Computed values

According to r2SCAN meta-GGA, B1 Nb2 Ru6 (space group Fm-3m) has a cell volume per atom of 14 Å³ per atom. At the TM level, the neutral point defect V_O in K1 Lu1 O2 (space group R-3m) (supercell size: 28 atoms, reference: pure elements) (remark: doubtful: it includes the strain energy of another functional's geometry) shows a formation energy E_f of 6.6 eV.